Pt5Ga3 (space group Pbam) was studied in PET-OMAD-S (machine-learned potential), where its cell volume V equals 234.5 Å³, its number of atoms in the cell equals 16 and its volume per atom equals 14.66 Å³. LiCuIn2Te4 (space group I-42m) was studied in r2SCAN meta-GGA, where its unit-cell volume (16 atoms) equals 506.1 Å³ and its volume per atom equals 31.63 Å³. Fe2Ni8In (space group C2/m) was studied in r2SCAN meta-GGA, where its volume of the conventional unit cell equals 254.8 Å³, its number of formula units Z equals 2 and its volume per atom equals 11.58 Å³. Sr2ZnCd3Ga2Si2 (space group C2) was studied in SG4, where its unit cell volume equals 427.3 Å³, its number of formula units Z equals 2 and its volume per atom equals 21.36 Å³. Within PET-OMat-S (machine-learned potential), IrB2 (space group Pmmn) is found to have a unit-cell volume (Z = 2) of 57.26 Å³. Within r²SCAN+rVV10, KBiHfS4 (space group Cm) is found to have a unit cell volume (Z = 2) of 398.2 Å³. Within HSE06+D3, hemimorphite (Zn4Si2O7(OH)2·H2O) is found to have a volume of the unit cell (Z = 2) of 455.6 Å³ and a volume per atom of 11.39 Å³. TiRh2Ga (space group I4/mmm) was studied in vdW-DF-C09, where its unit cell volume (8 atoms) equals 112.0 Å³ and its volume per atom equals 14.00 Å³. NaAsVO4 (space group R-3) was studied in PBE+U, where its unit cell volume (hexagonal axes, Z = 6) equals 615.7 Å³. VRuSi (space group F-43m) was studied in r²SCAN+rVV10, where its unit cell volume equals 183.0 Å³ and its number of atoms in the cell equals 12. Within r2SCAN meta-GGA, SnGe (space group F-43m) is found to have a unit cell volume of 229.1 Å³ and a number of formula units Z of 4. Within DFT (PBEsol), Ni6Ga4AlTl (space group I4/mmm) is found to have a unit cell volume (24 atoms) of 301.4 Å³ and a volume per atom of 12.56 Å³.